Computed values

| formula | symmetry | case | method | remark | result | measured |
|---|---|---|---|---|---|---|
| rhombohedral Rh3Ca2Ge | R-3m, No. 166 | - | r²SCAN | - | shear modulus 52.2 GPa; Young's modulus 137 GPa; Poisson ratio 0.32; density 7.27 g/cm³; hydrostatic bulk modulus 124 GPa; universal anisotropy index 0.47 | - |
| Y-124 (Y124) | - | - | vdW-DF-cx, Reuss's bound, as under hydrostatic pressure | - | bulk modulus 116 GPa | bulk modulus 112 GPa (124, 301 K, high-pressure x-ray diffraction) |
| Mg14CoVO16 | Pmmm | - | r2SCAN+U | without LO-TO splitting | top optical phonon 635 cm-1 | - |
| rhombohedral TiIn3Sc3Se8 | R-3m, No. 166 | - | PBEsol | - | elastic constant C44 28.92 GPa; Poisson's ratio (Hill average) 0.215; longitudinal speed of sound in a polycrystal 3.859 km/s; transverse speed of sound in a polycrystal 2.324 km/s; elastic Debye temperature 263.1 K | - |
| AgHfSi2O7 | C2 | - | r²SCAN | - | energy of formation -2.67 eV/atom | - |
| Fe4Ni15Rh | P4/mmm | - | r²SCAN | - | states at the Fermi level 0.77 per eV per atom | - |
| hexagonal CoRbBr3 | P63/mmc, No. 194 | - | r2SCAN+U+rVV10 | - | energy above hull 4 meV/atom; density 4.41 g/cm³ | - |
| Ba2Ir2GaSn3 | Cm | - | r²SCAN | - | nearest neighbours (Ir–Ga) 2.57 Å; nearest neighbours (Ir–Sn) 2.70 Å; nearest neighbours (Ba–Ir) 3.34 Å | - |
| KTbS2 | R-3m | N on S's site, in the growth that favours it most | r2SCAN+rVV10 with HSE06 band edges | - | formation energy with Fermi level at valence band top (charge +2) 0.77 eV; formation energy with Fermi level at valence band top (charge 0) 2.22 eV; formation energy with Fermi level at valence band top (charge -1) 3.09 eV | - |
| monoclinic InTl3O3 | P21/m, No. 11 | - | r2SCAN+rVV10 | - | field gradient Vzz (In) 6.07 ×10²¹ V/m²; field gradient's asymmetry (In) 0.44; quadrupole coupling size (In) 113 MHz; highest NQR line (In) 18.6 MHz | - |
| orthorhombic CrBa3N4 | Pbca, No. 61 | - | HSE06 | - | calculated least direct gap 2.30 eV; calculated band gap with spin-orbit coupling 2.29 eV | - |
| Al (110) [Fm-3m] contact on AlP (110) [F-43m] | - | - | r2SCAN+rVV10 with HSE06 band edges | this method failed a lab check: a barrier's change between two metals on one substrate | electron barrier 0.72 eV; hole barrier 1.55 eV | - |